Crystal	Symmetry	Case	Functional	Remark	Result
Sm2SCl4	C2/c	electrons	r2SCAN with spin–orbit coupling	-	Seebeck coefficient at 900 K (doping 1e+18 per cm³) -783 μV/K; Seebeck coefficient at 900 K (doping 1e+19 per cm³) -584 μV/K; Seebeck coefficient at 900 K (doping 1e+20 per cm³) -386 μV/K; Seebeck coefficient at 900 K (doping 1e+21 per cm³) -187 μV/K
Ba2Si5N8	Pmn2_1	n-type conduction	r2SCAN with spin–orbit coupling	-	Seebeck coefficient at 900 K (doping 1e+18 per cm³) -704 μV/K; Seebeck coefficient at 900 K (doping 1e+19 per cm³) -506 μV/K; Seebeck coefficient at 900 K (doping 1e+20 per cm³) -308 μV/K; Seebeck coefficient at 900 K (doping 1e+21 per cm³) -122 μV/K
kesterite-type Ag2ZnGeS4	-	positive charge carriers (holes)	HSE06 with spin–orbit coupling	-	Seebeck coefficient at 900 K (doping 1e+18 per cm³) 778 μV/K; Seebeck coefficient at 900 K (doping 1e+19 per cm³) 579 μV/K; Seebeck coefficient at 900 K (doping 1e+20 per cm³) 382 μV/K; Seebeck coefficient at 900 K (doping 1e+21 per cm³) 193 μV/K
lead titanium oxide (PbTi2O5)	Pmmn	positive charge carriers (holes)	HSE06 with spin–orbit coupling	-	Seebeck coefficient at 900 K (doping 1e+18 per cm³) 753 μV/K; Seebeck coefficient at 900 K (doping 1e+19 per cm³) 555 μV/K; Seebeck coefficient at 900 K (doping 1e+20 per cm³) 358 μV/K; Seebeck coefficient at 900 K (doping 1e+21 per cm³) 169 μV/K
wurtzite GaN	-	n-type conduction	r2SCAN with spin–orbit coupling	-	Seebeck coefficient at 900 K (doping 1e+18 per cm³) -425 μV/K; Seebeck coefficient at 900 K (doping 1e+19 per cm³) -234 μV/K; Seebeck coefficient at 900 K (doping 1e+20 per cm³) -85 μV/K
CsHSO4	P21/c	holes	HSE06 with spin–orbit coupling	The holes are so heavy that they may hop rather than move in bands, which the calculation assumes	Seebeck coefficient at 900 K (doping 1e+18 per cm³) 854 μV/K; Seebeck coefficient at 900 K (doping 1e+19 per cm³) 656 μV/K; Seebeck coefficient at 900 K (doping 1e+20 per cm³) 457 μV/K; Seebeck coefficient at 900 K (doping 1e+21 per cm³) 256 μV/K
MgAlO(PO4)	P2_1/c	positive charge carriers (holes)	r2SCAN with spin–orbit coupling	The holes are so heavy that they may hop rather than move in bands, which the calculation assumes	Seebeck coefficient at 900 K (doping 1e+18 per cm³) 836 μV/K; Seebeck coefficient at 900 K (doping 1e+19 per cm³) 638 μV/K; Seebeck coefficient at 900 K (doping 1e+20 per cm³) 439 μV/K; Seebeck coefficient at 900 K (doping 1e+21 per cm³) 241 μV/K
LiInP2O7	P2_1	positive charge carriers (holes)	r2SCAN with spin–orbit coupling	The holes are so heavy that they may hop rather than move in bands, which the calculation assumes	Seebeck coefficient at 900 K (doping 1e+18 per cm³) 848 μV/K; Seebeck coefficient at 900 K (doping 1e+19 per cm³) 649 μV/K; Seebeck coefficient at 900 K (doping 1e+20 per cm³) 451 μV/K; Seebeck coefficient at 900 K (doping 1e+21 per cm³) 253 μV/K